First-principles data

compound, space group, case, method, result
wolframite TaInO4, -, under +0.75% shear between [100] and [010], r²SCAN, calculated lowest direct bandgap 4.405 eV
IrNbSi, No. 74, -, PBEsol+DMFT, calculated E_gap 0.00 eV
UAc2KS6, No. 146, -, r2SCAN+rVV10, 3p-projected electron count per K site in the occupied bands 6.0; centroid of the occupied K 3p PDOS (E_VBM = 0) -12.82 eV; 6d-projected electron count per Ac site in the occupied bands 1.7; 5f-projected electron count per Ac site in the occupied bands 0.5; centroid of the occupied Ac 5f PDOS (E_VBM = 0) -2.65 eV; 6d-projected electron count per U site in the occupied bands 2.6
LaRbSiTe4, No. 11, -, HSE, calculated E_gap 1.61 eV